Calculated properties

thallium uranium selenide (Tl8USe6) (space group R-3, no. 148) was studied in r²SCAN+rVV10, where its number of 6s electrons per thallium atom in filled states equals 1.8, its VBM-referenced center of mass of the occupied Tl 6s partial DOS equals -5.00 eV, its number of 6p electrons per thallium atom in filled states equals 1.1, its number of 6d electrons per uranium atom in filled states equals 2.3, its number of 5f electrons per uranium atom in filled states equals 2.9 and its VBM-referenced center of mass of the occupied U 5f partial DOS equals -0.62 eV.